DFT results

With r2SCAN, with independent particles, we obtain for Ba2SrOs3Ir3B6 in Cmme an extinction coefficient κ of the film at a wavelength of 248 nm of 1.53 and a film n at 248 nm of 2.61.
With r2SCAN, with independent particles, we obtain for Sr2PdSi3 in P6/mmm an extinction coefficient κ of the film at a wavelength of 248 nm of 1.86 and a film n at 248 nm of 1.63.